Crystal  Space group  Functional  Result
KScSnF₆  P3  DFT (r2SCAN)  average K Bader charge 0.91 e; average Sc Bader charge 2.23 e; average Sn Bader charge 1.63 e; average F Bader charge -0.80 e
Cs2KHfOF5  I4mm  DFT (r2SCAN)  average Cs Bader charge 0.91 e; average K Bader charge 0.89 e; average Hf Bader charge 2.75 e; average O Bader charge -1.32 e; average F Bader charge -0.82 e
HfNi₉Ga₂  P4/mmm  DFT (r2SCAN)  average Hf Bader charge 1.59 e; average Ni Bader charge -0.28 e; average Ga Bader charge 0.45 e
VW₄Cr  P4/mmm  DFT (r2SCAN)  average V Bader charge 0.79 e; average W Bader charge -0.27 e; average Cr Bader charge 0.28 e